Calculated properties

Q: What does r2SCAN+U give for CuMg30FeO32 in P4/mmm?
A: The mean Cu Bader volume is 8.8 Å³, the mean Mg Bader volume is 4.5 Å³, the mean Fe Bader volume is 8.8 Å³ and the mean O Bader volume is 13.9 Å³.

Q: What does r2SCAN with HSE06 band edges give for a Cu vacancy in sulvanite copper niobium sulfide in P-43m, no. 215 (in the growth that favours it most)?
A: The formation energy in the 0 charge state with the Fermi level at the valence band maximum is 1.18 eV and the formation energy in the -1 charge state with the Fermi level at the valence band maximum is 1.36 eV.